compound, space group, theory, remark, result
YClBr₂, C2/m, HSE06+D3, -, unit cell volume 565.0 Å³; number of formula units Z 4; volume per atom 35.31 Å³
CrMoC, I4̄m2, PET-OMat-S (machine-learned potential), -, unit cell volume 136.8 Å³; number of atoms in the cell 12; volume per atom 11.40 Å³
PtTe, R3̄m, r²SCAN+rVV10, -, cell volume (hexagonal axes) 275.8 Å³; number of atoms in the cell 12; volume per atom 22.98 Å³
IrNi₃Pd₂, Amm2, PBEsol, -, unit-cell volume (Z = 2) 152.0 Å³; volume per atom 12.67 Å³
NaBaLaH₆, P3, r²SCAN, -, conventional cell volume (Z = 1) 136.8 Å³
PbCr₂I₆, C2/m, rVV10, -, volume of the conventional unit cell (18 atoms) 654.3 Å³
LiMg₂, P6₃/mmc, PBEsol, -, volume of the conventional unit cell 128.2 Å³; number of atoms in the cell 6; volume per atom 21.37 Å³
TaV3Mo4, Pmmm, r²SCAN, -, conventional cell volume 119.4 Å³; number of atoms in the cell 8; volume per atom 14.92 Å³
Sc₂NbRh₅B₂, P4/mbm, r²SCAN, -, unit cell volume 274.4 Å³; number of atoms in the cell 20; volume per atom 13.72 Å³
GaAl3N4, P-43m, revPBE, -, cell volume V 88.50 Å³; number of formula units Z 1
Hf6RuRh, I4/mmm, r²SCAN+SOC, -, cell volume V (16 atoms) 311.2 Å³; volume per atom 19.45 Å³
Cs₃Al₂F₉, P6₃/mmc, r²SCAN, -, unit cell volume (Z = 2) 490.8 Å³
Mg₄TiN₄, P1̄, r²SCAN, -, volume of the conventional unit cell 213.7 Å³; number of formula units Z 2
A15 V₃Ir, Pm3̄n, PET-OMat-S (machine-learned potential), -, conventional cell volume (Z = 2) 109.5 Å³; volume per atom 13.69 Å³
Cs2SiCl5Br, I4mm, PBEsol, -, unit-cell volume 537.2 Å³; number of atoms in the cell 18
HfV₃P₂, I4mm, HSE06, -, unit-cell volume 165.6 Å³; number of formula units Z 2; volume per atom 13.80 Å³
La₂Ni₂Te₅, P6₃/mmc, r²SCAN+rVV10, -, volume of the unit cell 503.1 Å³; number of atoms in the cell 18
HfGeO₄, P2₁2₁2, PBEsol, -, unit-cell volume (Z = 2) 128.2 Å³
Li₂MnCoAs₂, P4̄m2, PBE, doubtful, unit cell volume 90.83 Å³; number of atoms in the cell 6
Y₄NiGa₃, Imm2, SevenNet-l3i5 (machine-learned potential), -, unit cell volume 372.1 Å³; number of atoms in the cell 16; volume per atom 23.26 Å³
BaCaCo₂O₅, P4/nbm, r²SCAN+U+rVV10, -, cell volume (18 atoms) 226.1 Å³
InAl₂NAs₂, P3m1, revTPSS, -, unit cell volume (6 atoms) 121.6 Å³; volume per atom 20.26 Å³
Cd₇S₄TeSe₂, Cm, PBEsol, -, unit-cell volume (28 atoms) 751.6 Å³; volume per atom 26.84 Å³
Cu₂VTe₃S, Cm, HSE06+D3(BJ), -, unit cell volume 329.1 Å³; number of atoms in the cell 14
GaAl₆Sb₇, R3m, PBE, -, cell volume V (hexagonal axes) 1269 Å³; number of atoms in the cell 42; volume per atom 30.22 Å³
Ba₂CuB₂O₆, R3̄m, PBEsol, -, "unit-cell volume (hexagonal axes, Z = 3) 400.3 Å³; volume per atom 12.13 Å³"
pyrite IrO₂, -, revPBE, -, unit cell volume (12 atoms) 120.6 Å³
In₄Te₂SeS, Cm, PBE, -, cell volume V 497.4 Å³; number of atoms in the cell 16
LaCuSb, P63/mmc, r²SCAN, -, cell volume V (12 atoms) 298.2 Å³; volume per atom 24.85 Å³
Pb₂Sn₂Te₂SSe, Cm, PBEsol, -, cell volume 462.7 Å³; number of atoms in the cell 16; volume per atom 28.92 Å³
WMo₃STe₇, P3m1, rev-vdW-DF2, -, volume of the unit cell 292.0 Å³; number of formula units Z 1
Ba4Zn5Ge29, F-43m, r²SCAN, -, conventional cell volume (152 atoms) 3770 Å³; volume per atom 24.80 Å³